Calculated properties

Ti3Nb2Sb [P-3c1] was studied in PET-OMat, harmonic, on a structure that the potential relaxed and DFT didn't, where its MLIP ratio of the top to the bottom of the first phonon gap (1 if gapless) equals 1, its vibrational zero-point energy calculated with a machine learning force field equals 29.2 meV atom⁻¹ and its vibrational contribution to the entropy at T = 298 K (ML potential) equals 205.2 J/(mol K).
Within DFT (r2SCAN), L12 Pd₃La is found to have a vibrational entropy at 50 K of 24.4 J/(mol K), a vibrational entropy at 100 K of 70.8 J/(mol K), a vibrational entropy at 200 K of 132.4 J/(mol K), a vibrational entropy at 298 K of 170.8 J/(mol K), a vibrational entropy at 600 K of 240.0 J/(mol K) and a vibrational entropy at 1000 K of 290.8 J/(mol K).
Within PET-OMAD-S (machine-learned potential), CdSnSe2 [P4/mmm] is found to have an orientation-averaged linear thermal expansion coefficient α_L(300 K) of 22.94 10⁻⁶/K, a Grüneisen parameter at 300 K of 2.502, a heat capacity C_p at 300 K of 102.84 J/(mol K) and an absolute entropy at 298.15 K of 183.12 J/(mol K).
Within DFT (r2SCAN), monoclinic Ga₂Sr₃N₄ [C2/c] is found to have an isochoric heat capacity C_V at T = 50 K of 39.6 J/(mol K), an isochoric heat capacity C_V at T = 100 K of 93.6 J/(mol K), an isochoric heat capacity C_V at T = 200 K of 157.5 J/(mol K), an isochoric heat capacity C_V at T = 298 K of 187.2 J/(mol K), an isochoric heat capacity C_V at T = 600 K of 213.3 J/(mol K) and an isochoric heat capacity C_V at T = 1000 K of 220.5 J/(mol K).
Within DFT (r2SCAN), orthorhombic Zn₃Ag₂Ir [Cmmm] is found to have an E_above_hull of 72 meV atom⁻¹, a cohesive energy of 2.99 eV atom⁻¹, a N(E_F) of 0.23 per eV per atom, a bare Sommerfeld coefficient of 3.24 mJ/(mol K²), a theoretical density of 11.25 g/cc and an energy of formation including the spin-orbit interaction of -0.107 eV atom⁻¹.
Within DFT (r2SCAN), orthorhombic VTi₂SbN [Cmcm] is found to have an E_above_hull of 80 meV atom⁻¹, a cohesive energy of 5.25 eV atom⁻¹, a N(E_F) of 0.55 per eV per atom, a bare Sommerfeld coefficient of 6.50 mJ/(mol K²), a theoretical density of 6.44 g/cc and an energy of formation including the spin-orbit interaction of -0.975 eV atom⁻¹.
Within DFT (PBEsol), rock-salt BaSe [Fm-3m] is found to have an orientation-averaged linear thermal expansion coefficient α_L(300 K) of 13.92 10⁻⁶/K, a Grüneisen parameter at 300 K of 1.459, a heat capacity C_p at 300 K of 49.84 J/(mol K) and an absolute entropy at 298.15 K of 91.42 J/(mol K). As measured, it has a standard entropy of 90.8 J/(mol K) (B1, 298.15 K).
Within DFT (r2SCAN), cubic Co₂TiMg [Fm-3m] is found to have an E_above_hull of 86 meV atom⁻¹, a cohesive energy of 4.08 eV atom⁻¹, a N(E_F) of 0.37 per eV per atom, a bare Sommerfeld coefficient of 3.52 mJ/(mol K²) and a theoretical density of 5.98 g/cc.
Within PBEsol+DMFT, monoclinic MoZrTi₂S₈ [P2/m] (in the unit cell of Ti₂ZrMoSe₈) is found to have a coefficient of the T-linear term in the electronic heat capacity of 41.12 mJ/(mol K²).
Within DFT (r2SCAN), hexagonal Ti₅Hf [P-62m] is found to have an E_above_hull of 39 meV atom⁻¹, a cohesive energy of 4.93 eV atom⁻¹, a N(E_F) of 0.89 per eV per atom, a bare Sommerfeld coefficient of 12.60 mJ/(mol K²), a theoretical density of 6.37 g/cc and an energy of formation including the spin-orbit interaction of 0.028 eV atom⁻¹.
Within DFT (r2SCAN), orthorhombic ZrMnZnS₄ [Imma] is found to have an E_above_hull of 52 meV atom⁻¹, a cohesive energy of 4.49 eV atom⁻¹, a N(E_F) of 0.06 per eV per atom, a bare Sommerfeld coefficient of 1.05 mJ/(mol K²) and a theoretical density of 3.94 g/cc.
Within DFT (r2SCAN), monoclinic SnZn₃Na₂As₄ [Cm] is found to have an E_above_hull of 19 meV atom⁻¹, a cohesive energy of 2.54 eV atom⁻¹, a N(E_F) of 0.007 per eV per atom, a bare Sommerfeld coefficient of 0.18 mJ/(mol K²), a theoretical density of 4.87 g/cc and an energy of formation including the spin-orbit interaction of -0.410 eV atom⁻¹.
Sr3Pd4Sn4 [C2/m] was studied in DFT (r2SCAN), where its E_above_hull equals 26 meV atom⁻¹, its cohesive energy equals 3.92 eV atom⁻¹, its N(E_F) equals 0.46 per eV per atom, its bare Sommerfeld coefficient equals 11.9 mJ/(mol K²), its theoretical density equals 6.77 g/cc and its energy of formation including the spin-orbit interaction equals -0.751 eV atom⁻¹.
Within DFT (r2SCAN), Sm3Co2Ge4 [C2/m] is found to have an E_above_hull of 27 meV atom⁻¹, a N(E_F) of 0.46 per eV per atom, a bare Sommerfeld coefficient of 9.81 mJ/(mol K²), a theoretical density of 8.04 g/cc and a total magnetic moment without the 4f contribution of 0.00 μB per formula unit.
hexagonal NiZnTa [P6₃/mmc] was studied in PBEsol+DMFT, where its coefficient of the T-linear term in the electronic heat capacity equals 4.020 mJ/(mol K²).
Ag2AuZn3 [Fmmm] was studied in DFT (r2SCAN), where its E_above_hull equals 42 meV atom⁻¹, its cohesive energy equals 2.34 eV atom⁻¹, its N(E_F) equals 0.22 per eV per atom, its bare Sommerfeld coefficient equals 3.06 mJ/(mol K²), its theoretical density equals 10.65 g/cc and its energy of formation including the spin-orbit interaction equals -0.085 eV atom⁻¹.
trigonal AuZr₃CN [P-3m1] was studied in DFT (r2SCAN), where its E_above_hull equals 89 meV atom⁻¹, its cohesive energy equals 6.63 eV atom⁻¹, its N(E_F) equals 0.35 per eV per atom, its bare Sommerfeld coefficient equals 4.98 mJ/(mol K²), its theoretical density equals 8.94 g/cc and its energy of formation including the spin-orbit interaction equals -1.156 eV atom⁻¹.
Within PBEsol+DMFT, tetragonal AgAlTi₂ [P4/mmm] is found to have a coefficient of the T-linear term in the electronic heat capacity of 18.252 mJ/(mol K²).
Within DFT (r2SCAN), monoclinic Cu₂Sc₆O [P2₁/c] is found to have an E_above_hull of 20 meV atom⁻¹, a cohesive energy of 4.74 eV atom⁻¹, a N(E_F) of 0.13 per eV per atom, a bare Sommerfeld coefficient of 2.70 mJ/(mol K²) and a theoretical density of 4.19 g/cc.
trigonal Cu₂Ca₃Ge₂P₄ [P-3m1] was studied in r2SCAN+rVV10, where its E_above_hull equals 90 meV atom⁻¹, its cohesive energy equals 4.11 eV atom⁻¹, its N(E_F) equals 0.09 per eV per atom, its bare Sommerfeld coefficient equals 2.2 mJ/(mol K²) and its theoretical density equals 3.84 g/cc.
Y5SbTe4 [I4/mmm] was studied in r2SCAN+rVV10, harmonic, at constant volume, where its harmonic vibrational heat capacity at 298 K calculated with r2SCAN equals 242 J/(mol K).
orthorhombic Cu₂Ca₃O₅ [Immm] was studied in DFT (r2SCAN), where its isochoric heat capacity C_V at T = 50 K equals 23 J/(mol K), its isochoric heat capacity C_V at T = 100 K equals 88 J/(mol K), its isochoric heat capacity C_V at T = 200 K equals 172 J/(mol K), its isochoric heat capacity C_V at T = 298 K equals 206 J/(mol K), its isochoric heat capacity C_V at T = 600 K equals 237 J/(mol K) and its isochoric heat capacity C_V at T = 1000 K equals 245 J/(mol K).
Within DFT (r2SCAN), cubic InTa₆Sb [Pm-3] is found to have an E_above_hull of 66 meV atom⁻¹, a cohesive energy of 6.64 eV atom⁻¹, a N(E_F) of 1.24 per eV per atom, a bare Sommerfeld coefficient of 23.36 mJ/(mol K²), a theoretical density of 14.85 g/cc and an energy of formation including the spin-orbit interaction of -0.058 eV atom⁻¹.
SrYScTe4 [Pnma] was studied in r2SCAN, quasi-harmonic to first order, at constant pressure, with the electrons' part, if any, where its r2SCAN-calculated heat capacity Cp at 300 K equals 172.9 J/(mol K).
Within DFT (r2SCAN), B2 RuTi is found to have a vibrational entropy at 50 K of 1.8 J/(mol K), a vibrational entropy at 100 K of 11.6 J/(mol K), a vibrational entropy at 200 K of 34.4 J/(mol K), a vibrational entropy at 298 K of 51.6 J/(mol K), a vibrational entropy at 600 K of 84.8 J/(mol K) and a vibrational entropy at 1000 K of 109.8 J/(mol K).
Within PBEsol+DMFT, tetragonal CuLu₂O₄ [I4/mmm] (in the unit cell of Gd₂CuO₄) is found to have a coefficient of the T-linear term in the electronic heat capacity of 4.011 mJ/(mol K²).
Within DFT (r2SCAN), Cu₆Sn₅ in which antimony replaces 4 of 10 tin atoms is found to have a volume change relative to the constituent elements of -7.89 %, a heat of formation (ΔH_form) of -0.00253 eV/atom and a formation energy relative to competing phases of 0.026 eV/atom.
monoclinic Mn₅CsSe₈ [C2/m] was studied in DFT (r2SCAN), where its E_above_hull equals 19 meV atom⁻¹, its cohesive energy equals 3.52 eV atom⁻¹, its N(E_F) equals 0.48 per eV per atom, its bare Sommerfeld coefficient equals 15.7 mJ/(mol K²) and its theoretical density equals 5.33 g/cc.
Within r2SCAN+DMFT at 600 K with a fixed double counting, tetragonal TiScN₂ [P4/mmm] (double counting: fixed, bands: r2scan, kelvin: 600) is found to have a magnetic-ion PDOS normalized to the total DOS at the poorer DMFT gap edge (0 when the gap is absent or determined by a wide band) of 0.00 % and an electronic heat capacity coefficient by DMFT of 3.2 mJ/(mol K²).
Within DFT (r2SCAN), Sc4Ag3Ga2 [C2/m] is found to have an E_above_hull of 107 meV atom⁻¹, a cohesive energy of 3.75 eV atom⁻¹, a N(E_F) of 0.66 per eV per atom, a bare Sommerfeld coefficient of 14.13 mJ/(mol K²) and a theoretical density of 6.18 g/cc.
Within PET-OMat, by thermodynamic integration, tetragonal Al₁₄Au₉Sm₂ [I4/mmm] is found to have a melting temperature T_m calculated with a foundation potential of 1039 K, a ΔH_fus (uMLIP) of 505 kJ/mol and a relative volume change upon melting from a universal machine-learning interatomic potential of 1.8 %.
monoclinic Ti₂Zr₂N₃ [C2/m] was studied in DFT (r2SCAN), where its E_above_hull equals 0.0 meV atom⁻¹, its cohesive energy equals 6.78 eV atom⁻¹, its N(E_F) equals 0.47 per eV per atom, its bare Sommerfeld coefficient equals 7.70 mJ/(mol K²) and its theoretical density equals 6.17 g/cc.